First-principles data

## monoclinic Ni3Ta
r2SCAN-L results
unit cell volume: 196.0 Å³
number of formula units Z: 4